DFT results

| Compound | Symmetry | Method | Result |
|---|---|---|---|
| Ca1 P2 Zn2 | #164 | MS2 | unit-cell volume 94.15 Å³; number of formula units Z 1 |
| Ba2 O6 Tc1 Y1 | #225 | DFT-r2SCAN | conventional cell volume (40 atoms) 586.4 Å³; volume per atom 14.66 Å³ |
| S3 Se3 Sn2 Ti1 | #156 | r²SCAN+D3(BJ)-ATM | cell volume V 212.3 Å³; number of atoms in the cell 9; volume per atom 23.58 Å³ |
| Se1 Te5 Ti3 | #146 | optB88-vdW | unit cell volume (hexagonal axes) 745.0 Å³; number of formula units Z 3 |
| Cs2 Rb1 S2 Se2 Ta1 | #42 | DFT-HSE06 | cell volume V 1238 Å³; number of atoms in the cell 32 |
| Au | Fm-3m | DFT (LDA) | volume of the unit cell (4 atoms) 66.68 Å³ |
| Ta6WPt | I4/mmm | DFT-PBEsol | volume of the conventional unit cell (Z = 2) 271.9 Å³; volume per atom 16.99 Å³ |
| Ag3 Cs1 Na2 P2 | #12 | PET-OMat-S (machine-learned potential) | cell volume V (Z = 2) 409.0 Å³ |